Calculated properties

According to B3LYP, Ni3TeO6 (#146) (remark: in its own antiferromagnetic order) has a total magnetic moment per atom of 0.0 Bohr magnetons per atom.

According to r2SCAN+rVV10 with HSE06 band edges, monolayer MoSi2N4 contacted by VN (100) (remark: this method failed a lab check: a barrier's change between two contacts, against spectra) has an electron Schottky barrier of 0.127 eV and a hole Schottky barrier of 2.25 eV.

At the r²SCAN level, the (010) surface of La2MgZnSe5 (Cmc21) (ending in Se over Mg, from the bulk band edges) shows an E_vac − E_CBM of 4.2 eV.

According to r2SCAN+rVV10, the cubic LaCd (111)/trigonal CaMg2Bi2 (0001) interface (remark: this method failed a lab check: work of separation) has a work of separation of 1.50 J m⁻².

According to r²SCAN, intermetallic ScRhCuZn (#119) has an electric field gradient V_zz at Sc of -0.61 ×10²¹ V/m², a η_Q(Sc) of 0.00, a magnitude of C_Q(Sc) of 3.22 MHz, a max. NQR freq. (Sc) of 0.691 MHz, an electric field gradient V_zz at Rh of 1.40 ×10²¹ V/m² and a η_Q(Rh) of 0.00.

According to r²SCAN, HoAuPb (F-43m) has an Au–Pb nearest-neighbor distance of 2.93 Å and a Ho–Au nearest-neighbor distance of 2.93 Å.

According to r²SCAN, the (02-21) surface plane of platinum gallium boride Pt3GaB (#155) has an E_vac − E_F of 5.2 eV.

According to r²SCAN, the hafnium iron germanide Hf3Fe8Ge (#160) has a K_0 of 158 GPa.